Ca2ZrTiSi2O10 (P-1) / hybrid DFT (HSE06) / cell volume 194.1 Å³ / number of formula units Z 1
TiSnSe<sub>4</sub> (P3m1, no. 156) / DFT-LDA / unit cell volume (Z = 1) 135.2 Å³ / volume per atom 22.54 Å³
Be<sub>8</sub>SiAs<sub>4</sub> (I4/m, no. 87) / DFT (r2SCAN) / conventional cell volume (26 atoms) 375.7 Å³
ScTiO (P4/nmm, no. 129) / vdW-DF3-opt2 / cell volume 78.76 Å³ / number of atoms in the cell 6 / volume per atom 13.13 Å³
As<sub>4</sub>Te<sub>3</sub>SeCl<sub>4</sub> (P1, no. 1) / HSE06+D3(BJ) / unit cell volume 302.6 Å³ / number of atoms in the cell 12
Zn<sub>2</sub>NI (Pbca, no. 61) / r2SCAN+rVV10 / cell volume V 1245 Å³ / number of atoms in the cell 64 / volume per atom 19.46 Å³
Ti2VPt5 (P4/mmm) / DFT (r2SCAN) / unit cell volume 120.8 Å³ / number of formula units Z 1
Hf8Al4CN3 (P-3m1) / PET-OMat-S (machine-learned potential) / unit cell volume (Z = 1) 256.9 Å³